First-principles data

r²SCAN run on Ac2MgSnO6 [P2_1/c, #14] finished: Sn-site Vzz = 0.86 ×10²¹ V/m², ηQ(Sn) = 0.95
r²SCAN+rVV10 run on Cs2Ga2TeS3 [Cm, #8] finished: Cs-site Vzz = 5.11 ×10²¹ V/m², ηQ(Cs) = 0.39, magnitude of CQ(Cs) = 0.424 MHz, highest Cs NQR frequency = 0.089 MHz, Te-site Vzz = -34.9 ×10²¹ V/m², ηQ(Te) = 0.28
r²SCAN+rVV10 run on SrFeZnP [P4/nmm] finished: Sr-site Vzz = -5.99 ×10²¹ V/m², ηQ(Sr) = 0.10, magnitude of CQ(Sr) = 44.2 MHz, highest Sr NQR frequency = 7.36 MHz, Fe-site Vzz = -0.81 ×10²¹ V/m², ηQ(Fe) = 0.94
r²SCAN+U run on Na2SrCoV2O8 [P21/c] finished: Sr-site Vzz = 5.13 ×10²¹ V/m², ηQ(Sr) = 0.43, magnitude of CQ(Sr) = 37.8 MHz, highest Sr NQR frequency = 6.20 MHz